| Compound | Space group | Theory | Remark | Result |
|---|---|---|---|---|
| CmHSe | P-6m2 | r2SCAN | - | unit cell volume 53.34 Å³; number of atoms in the cell 3 |
| langasite-type calcium tantalum gallium silicate | - | RPBE | - | unit cell volume 303.6 Å³; number of atoms in the cell 23; volume per atom 13.20 Å³ |
| AgCu2SbSe4 | I-42m | r2SCAN | - | unit cell volume 386.6 Å³; number of formula units Z 2; volume per atom 24.16 Å³ |
| full-Heusler LiPd2Si | - | MACE-MPA-0 (machine-learned potential) | - | unit cell volume (Z = 4) 211.2 Å³; volume per atom 13.20 Å³ |
| AgCuCdSiTe4 | I-4 | r2SCAN+rVV10 | - | unit cell volume (Z = 2) 466.8 Å³ |
| Au2BiSb3 | R-3 | r2SCAN | - | unit cell volume (hexagonal axes, 36 atoms) 941.0 Å³ |
| orthorhombic NiGe | Pnma | r2SCAN | - | unit cell volume 106.3 Å³; number of formula units Z 4 |
| ZrBrCl2 | Amm2 | r2SCAN+rVV10 | - | unit cell volume (Z = 4) 450.2 Å³ |
| molybdenum | Im-3m | PBE | - | unit cell volume (2 atoms) 31.49 Å³ |
| Y2AsPO8 | I-4m2 | PET-OMAD-S (machine-learned potential) | - | unit cell volume (Z = 2) 301.6 Å³ |
| Hf4Mn2Ir4NiPtAl4 | I-42m | vdW-DF3-opt1 | - | unit cell volume (32 atoms) 475.8 Å³ |
| Al2PAs | P-4m2 | GFN1-xTB (tight binding) | - | unit cell volume (4 atoms) 85.81 Å³ |
| inverse perovskite Ti3AlN | - | PBE | - | unit cell volume 70.25 Å³; number of atoms in the cell 5 |
| antifluorite Li2Te | Fm-3m | PBE+D3(BJ) | - | unit cell volume 256.1 Å³; number of atoms in the cell 12 |
| Cs2SiH6 | Fm-3m | r2SCAN | - | unit cell volume (36 atoms) 619.2 Å³ |
| YB2 | Cmcm | r2SCAN | - | unit cell volume 168.2 Å³; number of formula units Z 4 |
| ScInS2 | R-3m | PBEsol | - | unit cell volume (hexagonal axes, Z = 3) 259.3 Å³; volume per atom 21.61 Å³ |
| CeSc2In | P4/mmm | PBE | - | unit cell volume 100.6 Å³; number of atoms in the cell 4 |
| CoSc2ZrO6 | Ibca | r2SCAN+U | - | unit cell volume (80 atoms) 952.8 Å³; volume per atom 11.91 Å³ |
| InGaS3 | R32 | SevenNet-l3i5 (machine-learned potential) | - | unit cell volume (hexagonal axes, Z = 6) 628.4 Å³ |
| Sr3Co2O5Cl2 | Ccce | r2SCAN+U+rVV10 | - | unit cell volume (Z = 4) 728.6 Å³ |
| PdAg2 | I4/mmm | EAM (force field) | - | unit cell volume 97.05 Å³; number of formula units Z 2 |
| SnZn4Se2Te3 | R3m | PET-MAD-S 1.6 (machine-learned potential) | doubtful: it relaxed to a cell whose proportions differ from the given one's by over 8% | unit cell volume (hexagonal axes, 30 atoms) 880.0 Å³ |
| Cu2HgGeTe3S | Cm | r2SCAN | - | unit cell volume 420.3 Å³; number of atoms in the cell 16 |